We ran PBEsol on GaAl3PSb3 (space group Cm) and found that its conventional cell volume is 427.4 Å³, its number of formula units Z is 2 and its volume per atom is 26.71 Å³.
We ran PET-OMAD-S (machine-learned potential) on Ta12AlSi5C6 (space group P-62m) and found that its unit-cell volume is 327.1 Å³ and its number of formula units Z is 1.
We ran PBE on Pt2Si (space group I4/mmm) and found that its volume of the conventional unit cell (Z = 2) is 94.80 Å³.
We ran SevenNet-l3i5 (machine-learned potential) on CsLuTi2O6 (space group Amm2) and found that its cell volume V is 268.1 Å³ and its number of formula units Z is 2.
When SrTiO3 (space group Amm2) is calculated with PBEsol, the volume of the unit cell (Z = 2) is 118.4 Å³.
We ran WC on MgCd2Bi2 (space group P-3m1) and found that its volume of the unit cell is 141.0 Å³ and its number of formula units Z is 1.
We ran r²SCAN on HfMoAl (space group Imma) and found that its unit-cell volume (12 atoms) is 210.2 Å³ and its volume per atom is 17.52 Å³.
When Pt3Ag7 (space group Amm2) is calculated with MACE-MPA-0 (machine-learned potential), the unit cell volume (Z = 2) is 342.0 Å³ and the volume per atom is 17.10 Å³.
We ran r²SCAN on CaH4As2O8 (space group P-1) and found that its unit-cell volume is 325.8 Å³ and its number of atoms in the cell is 30.
We ran PET-OMat-S (machine-learned potential) on Pb2CdSnS4 (space group R3m) and found that its unit cell volume (hexagonal axes, Z = 3) is 597.9 Å³ and its volume per atom is 24.91 Å³.
When tetragonal ZnF2 is calculated with LDA, the cell volume (Z = 2) is 66.61 Å³ and the volume per atom is 11.10 Å³.
When Cr2Pt6B (space group Fm-3m) is calculated with MACE-MPA-0 (machine-learned potential), the unit cell volume is 530.3 Å³, the number of atoms in the cell is 36 and the volume per atom is 14.73 Å³.
We ran TPSS on AgAlSe2 (space group P4_2/m) and found that its unit-cell volume is 259.6 Å³ and its number of formula units Z is 2.
We ran LDA on CoNiSi4 (space group P4/mmm) and found that its unit cell volume (Z = 1) is 73.97 Å³.
When Ba2Ir3PdSn4 (space group P-4m2) is calculated with r²SCAN, the cell volume is 236.4 Å³ and the number of formula units Z is 1.
We ran r²SCAN on Y2PtTl (space group P4/mmm) and found that its unit cell volume (Z = 1) is 96.80 Å³.